- monoclinic intermetallic WMo5 [C2/m, #12]: r2SCAN elastic modulus c11 508 GPa, elastic modulus c12 168 GPa, elastic modulus c13 166 GPa, elastic modulus c22 450 GPa, elastic modulus c23 225 GPa, elastic modulus c33 450 GPa
- Ag5AuZn6 [Immm]: r2SCAN elastic modulus c44 64.4 GPa, elastic modulus c55 12.1 GPa, elastic modulus c66 63.6 GPa
- ReNClF5 [P21/m]: r2SCAN+rVV10 elastic modulus c11 32.1 GPa, elastic modulus c12 2.7 GPa, elastic modulus c13 23.6 GPa, elastic modulus c22 33.6 GPa, elastic modulus c23 1.6 GPa, elastic modulus c33 46.7 GPa
- C12H8O3S [P-1]: r2SCAN+rVV10 elastic modulus c24 1.0 GPa, elastic modulus c25 -0.1 GPa, elastic modulus c26 -4.8 GPa, elastic modulus c34 -0.9 GPa, elastic modulus c35 -0.9 GPa, elastic modulus c36 0.1 GPa
- triclinic C18H28FeN14O2Se2 [P-1, #2]: r2SCAN+rVV10 elastic modulus c11 29.9 GPa, elastic modulus c12 11.3 GPa, elastic modulus c13 14.6 GPa, elastic modulus c22 28.8 GPa, elastic modulus c23 9.6 GPa, elastic modulus c33 32.6 GPa
- gamma-lithium beryllium silicate: r2SCAN elastic modulus c44 93.9 GPa, elastic modulus c55 86.8 GPa, elastic modulus c66 48.3 GPa
- SrPdSn2 [Cmcm]: r2SCAN elastic modulus c44 33.2 GPa, elastic modulus c55 26.0 GPa, elastic modulus c66 20.1 GPa
- trigonal AgSbTeO6 [P-31c, #163]: r2SCAN elastic modulus c11 233 GPa, elastic modulus c12 127 GPa, elastic modulus c13 40.8 GPa, elastic modulus c33 65.4 GPa, elastic modulus c44 11.3 GPa, elastic modulus c15 2.3 GPa
- orthorhombic nickel gallium arsenide Ni5GaAs2 [Immm, #71]: r2SCAN elastic modulus c44 69.6 GPa, elastic modulus c55 52.8 GPa, elastic modulus c66 67.2 GPa
- triclinic lutetium niobium oxide Lu3NbO7 [P-1, #2]: r2SCAN elastic modulus c44 82.3 GPa, elastic modulus c55 90.1 GPa, elastic modulus c66 96.5 GPa, elastic modulus c14 5.7 GPa, elastic modulus c15 -5.4 GPa, elastic modulus c16 1.3 GPa
- tetragonal intermetallic NbPdGa [I4mm, #107]: r2SCAN elastic modulus c11 267 GPa, elastic modulus c12 134 GPa, elastic modulus c13 148 GPa, elastic modulus c33 254 GPa, elastic modulus c44 107 GPa, elastic modulus c66 56.3 GPa
- trigonal intermetallic Hf2Rh3Sn [P-3m1, #164]: r2SCAN elastic modulus c11 268 GPa, elastic modulus c12 165 GPa, elastic modulus c13 134 GPa, elastic modulus c33 229 GPa, elastic modulus c44 9.5 GPa, elastic modulus c14 -4.3 GPa
- hexagonal intermetallic Ti2PdPtIn2 [P-6m2, #187]: r2SCAN elastic modulus c11 240 GPa, elastic modulus c12 148 GPa, elastic modulus c13 75.6 GPa, elastic modulus c33 201 GPa, elastic modulus c44 31.7 GPa
- triclinic Zr2ON2 [P1, #1]: r2SCAN elastic modulus c44 98.9 GPa, elastic modulus c55 95.7 GPa, elastic modulus c66 95.8 GPa, elastic modulus c14 -0.5 GPa, elastic modulus c15 0.0 GPa, elastic modulus c16 1.3 GPa
- orthorhombic intermetallic LuFe6Ga6 [Immm, #71]: r2SCAN elastic modulus c11 248 GPa, elastic modulus c12 60.9 GPa, elastic modulus c13 88.8 GPa, elastic modulus c22 273 GPa, elastic modulus c23 51.8 GPa, elastic modulus c33 255 GPa
- monoclinic intermetallic Ba8RhPd2Ag [P2/m, #10]: r2SCAN elastic modulus c46 0.4 GPa
- Sr5Ca [Cmmm]: r2SCAN elastic modulus c44 8.6 GPa, elastic modulus c55 8.5 GPa, elastic modulus c66 9.3 GPa
- orthorhombic intermetallic Sc6Ni5Ru [Cmmm, #65]: r2SCAN elastic modulus c44 52.7 GPa, elastic modulus c55 52.2 GPa, elastic modulus c66 36.8 GPa
- Mg2TiSnO6 [R3]: r2SCAN elastic modulus c11 328 GPa, elastic modulus c12 128 GPa, elastic modulus c13 109 GPa, elastic modulus c33 304 GPa, elastic modulus c44 100 GPa, elastic modulus c14 7.6 GPa
- rhombohedral magnesium manganese chloride MgMn3Cl8 [R-3m, #166]: r2SCAN+U+rVV10 elastic modulus c11 70.3 GPa, elastic modulus c12 21.2 GPa, elastic modulus c13 9.7 GPa, elastic modulus c33 25.7 GPa, elastic modulus c44 6.4 GPa, elastic modulus c14 1.7 GPa
- tetragonal intermetallic HfNi6Sn [P4/mmm, #123]: r2SCAN elastic modulus c11 286 GPa, elastic modulus c12 143 GPa, elastic modulus c13 150 GPa, elastic modulus c33 276 GPa, elastic modulus c44 120 GPa, elastic modulus c66 113 GPa
- monoclinic CuP4Se3Cl [P2_1/c, #14]: r2SCAN+rVV10 elastic modulus c46 -0.1 GPa
- monoclinic copper platinum selenide CuPtSe4 [P2/m, #10]: r2SCAN elastic modulus c11 74.1 GPa, elastic modulus c12 42.4 GPa, elastic modulus c13 17.3 GPa, elastic modulus c22 152 GPa, elastic modulus c23 18.9 GPa, elastic modulus c33 34.7 GPa
- rhombohedral intermetallic Sc4RhCu2Zn [R-3m, #166]: r2SCAN elastic modulus c11 168 GPa, elastic modulus c12 74.7 GPa, elastic modulus c13 63.5 GPa, elastic modulus c33 183 GPa, elastic modulus c44 39.5 GPa, elastic modulus c14 -8.1 GPa
- tetragonal intermetallic La4ScMg3 [P4/mmm, #123]: r2SCAN elastic modulus c11 49.5 GPa, elastic modulus c12 26.7 GPa, elastic modulus c13 29.0 GPa, elastic modulus c33 44.5 GPa, elastic modulus c44 34.0 GPa, elastic modulus c66 37.3 GPa
- monoclinic palladium zirconium telluride PdZr2Te4 [C2/m, #12]: r2SCAN+rVV10 elastic modulus c44 38.9 GPa, elastic modulus c55 34.6 GPa, elastic modulus c66 25.6 GPa, elastic modulus c15 -3.8 GPa, elastic modulus c25 7.5 GPa, elastic modulus c35 2.8 GPa
- monoclinic intermetallic Mn3Pt7 [C2/m, #12]: r2SCAN elastic modulus c44 109 GPa, elastic modulus c55 68.3 GPa, elastic modulus c66 115 GPa, elastic modulus c15 17.4 GPa, elastic modulus c25 2.0 GPa, elastic modulus c35 -18.5 GPa
- In2Te5(I) [Cc]: r2SCAN+rVV10 elastic modulus c44 8.5 GPa, elastic modulus c55 8.3 GPa, elastic modulus c66 12.2 GPa, elastic modulus c15 3.2 GPa, elastic modulus c25 1.1 GPa, elastic modulus c35 1.0 GPa
- tetragonal scandium iron nickel carbide ScFe2NiC [P4/mmm, #123]: r2SCAN elastic modulus c11 308 GPa, elastic modulus c12 83.3 GPa, elastic modulus c13 82.8 GPa, elastic modulus c33 290 GPa, elastic modulus c44 49.6 GPa, elastic modulus c66 54.8 GPa
- Dy3TaO7 [C2221]: r2SCAN elastic modulus c44 109 GPa, elastic modulus c55 99.3 GPa, elastic modulus c66 80.1 GPa
- monoclinic C14H12S6 [C2/c, #15]: r2SCAN+rVV10 elastic modulus c11 38.0 GPa, elastic modulus c12 2.9 GPa, elastic modulus c13 14.0 GPa, elastic modulus c22 19.0 GPa, elastic modulus c23 3.0 GPa, elastic modulus c33 26.3 GPa
- YAuZnIn [F-43m]: r2SCAN elastic modulus c11 111 GPa, elastic modulus c12 77.3 GPa, elastic modulus c44 38.4 GPa